| formula | symmetry | functional | remark | net magnetic moment per f.u. [Bohr magnetons] |
|---|---|---|---|---|
| MgInP3O9 | P-6c2, #188 | r2SCAN | - | 0.00 |
| GeTe2 | I-42d, #122 | r2SCAN+rVV10 | - | 0.00 |
| LiLuO2 | Pnma | r2SCAN | - | 0.00 |
| La3Cu3Sb4 | I-43d, #220 | r2SCAN | - | 0.00 |
| Sr4TiCoO8 | Cmmm, #65 | r2SCAN | other calculations of this phase find no net moment | 1.00 |
| MgZnBe2Te4 | Pc, #7 | r2SCAN | - | 0.00 |
| MgBeSn2P4 | I-4, #82 | r2SCANh | - | 0.00 |
| Ba2Sr2BiSbTe | P2_12_12_1, #19 | optB86b-vdW | - | 0.00 |
| Hf2AlSi | Amm2 | r2SCAN | - | 0.00 |
| Sr3ZnIn | Cmcm, #63 | r2SCAN | - | 0.00 |
| La2PtCu | Pmc2_1, #26 | r2SCAN | - | 0.00 |
| ScRu2Sn | Fm-3m, #225 | r2SCAN | - | 0.00 |
| Sr2TiRuO6 | I4/m, #87 | PBEsol | - | 1.77 |
| Ba2BeSi3 | Imm2, #44 | r2SCAN+rVV10 | - | 0.00 |
| Ti4Mn16AlGa3 | P-43m, #215 | PBEsol | - | 0.13 |
| Ta2ReTc | Fm-3m | PBEsol | - | 0.00 |